Simulation summary

| formula | symmetry | method | net magnetic moment [μB/atom] |
|---|---|---|---|
| monoclinic GaHCl₂ | C2/c | r²SCAN+D4 | 0.00 |
| tetragonal CaPt₂Si₂ | I4/mmm | PBEsol | 0.00 |
| hexagonal LaAl₂ | P6/mmm | r2SCAN | 0.00 |
| monoclinic CsCrWCl₆ | Cm | HSE06 | 0.00 |
| tetragonal KMg₄BiAs₂ | P4mm | r2SCAN | 0.00 |
| orthorhombic CsKCu₂O₂ | Amm2 | r²SCAN+rVV10 | 0.00 |
| triclinic Li₂Hg₃Cd₆S₉ | P1 | r2SCAN | 0.00 |
| monoclinic MnSbO₄ | P2/c | PBEsol | 0.00 |
| monoclinic Rb₄CdO₃ | C2/c | r2SCAN | 0.00 |
| PuPdB2 | Pnma | PBE | 1.40 |
| rhombohedral CsK(ClO₄)₂ | R3̄m | HSE06 | 0.00 |
| ZrAl3-type Pd₃In | I4/mmm | BEEF-vdW | 0.00 |